C18H13BrN2O in P-1 by r2SCAN+rVV10 -> E_above_hull 259 meV per atom, cohesive energy per atom 5.25 eV atom⁻¹, ρ_calc 1.66 g/cc
MgRhCuAg in F-43m by r²SCAN -> mean Mg Bader volume 5.2 Å^3, mean Rh Bader volume 21.0 Å^3, mean Cu Bader volume 12.8 Å^3, mean Ag Bader volume 19.0 Å^3
CsRbAg2PdTe3 in Cmce by r2SCAN+rVV10 -> magnetic moment 0.00 μB per atom
PtTe(0001) on tungsten disulfide (0001) by r2SCAN+rVV10 (remark: this method failed a lab check: work of separation) -> work of separation per unit area 0.34 J/m²